Calculated properties

* amorphous Sn37Ga35In28 oxide: r²SCAN+rVV10 (remark: a learned potential made the glass) ρ 6.284 g/cc, tensile modulus 111.552 GPa, ⟨CN_cation⟩ 5.386, average nearest-neighbor bond length 2.044 Å, per-atom formation energy -1.838 eV/atom
* hexagonal AuTi$_{4}$N$_{3}$ (P6$_{3}$/mmc, No. 194), substitutional B on the N site (B$_{\mathrm{N}}$) (site 2 of 2), 5.56% B doping: r²SCAN density of states N(E) averaged over approximately E$_{F}$ ± 0.4 eV 0.439 states/eV per atom
* tetragonal Ir$_{2}$EuLaB$_{2}$N$_{2}$ (P4mm, No. 99): r²SCAN imaginary part of the interband dielectric function at 0.5 eV 32, imaginary part of the interband dielectric function at 0.75 eV 24, imaginary part of the interband dielectric function at 1 eV 17, imaginary part of the interband dielectric function at 1.25 eV 16, imaginary part of the interband dielectric function at 1.5 eV 12, imaginary part of the interband dielectric function at 2 eV 12
* orthorhombic Cu$_{2}$F$_{3}$ (Imm2, No. 44): r²SCAN+U magnetic moment 0.20 μ_B/atom
* monoclinic SnAg$_{4}$Sb (C2/m, No. 12): HSE (remark: without LO-TO splitting) highest Γ-point phonon frequency 163 cm-1
* orthorhombic NbInF$_{8}$ (Pbcn, No. 60): r²SCAN+rVV10 mass density 4.30 g/cc, energy above the lowest-energy combination of other phases 8 meV/atom, energy of cohesion 4.80 eV/atom
* LuMg(100)/LaBO$_{3}$(100) interface, fit 2: r²SCAN+rVV10 with HSE06 band edges (remark: this method failed a lab check: a barrier's change between two metals on one substrate) n-type barrier height 1.63 eV, p-type barrier height 5.11 eV
* orthorhombic PuAg$_{2}$F$_{6}$ (Immm, No. 71): r²SCAN shifted to the HSE06 gap refractive index at 589 nm for light polarized along a 1.71, index of refraction for b-polarized light (589 nm) 1.76, real part of the refractive index for E ∥ c at 589 nm 1.80
* PtF$_{4}$(110) on top of Si(111): r²SCAN+rVV10 with HSE06 band edges valence band offset of PtF$_{4}$ with respect to Si -1.25 eV, conduction band offset of PtF$_{4}$ with respect to Si 0.933 eV
* triclinic CoSbP$_{2}$O$_{8}$ (P$\bar{1}$, No. 2): r²SCAN+U ΔE$_{hull}$ 60 meV/atom, mass density 4.11 g/cc, formation energy per atom including spin-orbit coupling -2.041 eV/atom
* triclinic C$_{8}$H$_{18}$BBr$_{2}$NO$_{2}$ (P$\bar{1}$, No. 2): r²SCAN+rVV10 shortest C–H bond length 1.08 Å, shortest C–O bond length 1.22 Å, shortest C–N bond length 1.49 Å, shortest B–N bond length 1.60 Å, shortest B–Br bond length 2.04 Å
* triclinic C$_{30}$H$_{30}$N$_{8}$O$_{6}$ (P$\bar{1}$, No. 2): r²SCAN+rVV10 number of electrons in occupied 2p states per C atom 2.7, centre of gravity of the occupied C 2p states with respect to the top of the valence band -4.97 eV, number of electrons in occupied 1s states per H atom 0.7, centre of gravity of the occupied H 1s states with respect to the top of the valence band -5.75 eV, number of electrons in occupied 2p states per O atom 4.6, centre of gravity of the occupied O 2p states with respect to the top of the valence band -3.41 eV